Computed values

Compound	Space group	System	Theory	Remark	Result
BeCs2GeO4	Fddd, #70	-	r2SCAN shifted to the HSE06 gap	-	refractive index along the a axis at 589 nm 1.70; RI at 589 nm (along b) 1.67; RI at 589 nm (along c) 1.66
CuK2Se4V	Fddd, #70	-	r2SCAN+rVV10	without LO-TO splitting	highest phonon wavenumber at q = 0 (without LO–TO splitting) 377 1/cm
AlPS3Se	P1, #1	absolute temperature 600 K	r²SCAN	-	lattice thermal conductivity 2.9 W/(m·K); isotope-pure lattice thermal conductivity (LTC) 3.0 W/(m·K); lattice thermal conductivity including grain-boundary scattering (100 nm grains) 2.2 W/(m·K); thermal diffusivity of the lattice 1.8 mm²/s; heat capacity at constant volume (Cv) 1.66 MJ/(m³ K); heat-capacity-weighted relative anharmonic linewidth (% of phonon frequency) 2.1
CeNa2Se4Tl	P2/m, #10	-	r2SCAN+rVV10	-	electric field gradient Vzz at Tl 9.12 ×10²¹ V/m²; quadrupole asymmetry parameter for thallium 0.23
CuNi3Zn4	I4/mmm, #139	-	r²SCAN	-	Ni 3d contribution to N(EF) in states per eV per Ni atom 0.34; Cu 3d contribution to N(EF) in states per eV per Cu atom 0.082; Zn 3d contribution to N(EF) in states per eV per Zn atom 0.009
Mn2O7Zn3	Cmc21, #36	-	r2SCAN+U	-	Curie point Tc 55 K; magnetic transition temperature (MFA) 68 K; Curie-Weiss temperature θCW 68 K; magnon bandwidth W 20 meV; stiffness constant D in the magnon dispersion E = Dq² 47 meV Å²; exchange stiffness constant 0.99 pJ/m
LaSe5Th4	C2/m, #12	-	r2SCAN+rVV10	-	⟨q_Bader⟩(La) 1.45 e; ⟨q_Bader⟩(Th) 1.69 e; ⟨q_Bader⟩(Se) -1.64 e
Al3Au2La	P6/mmm, #191	-	r²SCAN	-	n(Al 3p) per atom summed over filled states 2.3; mean energy of the filled aluminum 3p states measured from the Fermi level -3.67 eV
CdHg4Se4Te	I-4m2, #119	p-type transport	r2SCAN with spin–orbit coupling	The undoped crystal's own electrons and holes change the coefficient by 10 μV/K or more up to 10¹⁹ per cm³ at 300 K, up to 10²⁰ at 600 K and up to 10²⁰ at 900 K, and the second set's often at heavier doping and lower temperature too. Those values, of which some even have their sign reversed, hang on the gap, and on giving electrons and holes the same relaxation time. r2SCAN can close a real gap	peak relaxation-time-normalized power factor at 600 K with S at least 100 μV K⁻¹ in absolute value 12 ×10¹⁰ W/(m K² s)
ordered Zr0.75Ti0.25Al2	R3m, #160	-	r²SCAN	-	ε1 at 633 nm 2.4; imaginary dielectric function ε2(633 nm) 27
TaTi2SiC4	P3m1	-2.4% uniaxial strain along [0001]	GGA-PBEsol	without LO-TO splitting	highest phonon wavenumber at q = 0 (without LO–TO splitting) 757 1/cm
Al3As2Sb	Cmcm, #63	-	r²SCAN	-	polycrystalline shear wave velocity 2.566 km/s; Debye temperature ΘD from the average sound velocity 316.0 K
NbO5Ta	P21/c, #14	-	r²SCAN	-	energy above hull (E_hull) 89 meV/atom; atomization energy per atom 6.99 eV atom⁻¹; ρ 4.75 g/cm^3; energy of formation including the spin-orbit interaction -2.900 eV atom⁻¹
Se8VZr3	C2/m, #12	-	r2SCAN+rVV10	-	ρ 5.27 g/cm^3
HgZn3S2Se2	Pm	-	DFT-LDA	-	atomic volume 21.6 Å³/atom
BaLa2O5Zn	I4/mcm, #140	Y at the Ba position (YBa)	r2SCAN with HSE06 band edges	further charges may be stable	number of unpaired electrons per defect of charge +1 0.00; number of unpaired electrons per defect of charge 0 1